First-principles data

When Li7CmO6 [P1, no. 1] is calculated with r²SCAN, the conduction-band effective mass is 5.90 m_e. When Cs6Po2O [P-3m1, no. 164] is calculated with r2SCAN+rVV10, the conduction-band effective mass is 0.33 m_e.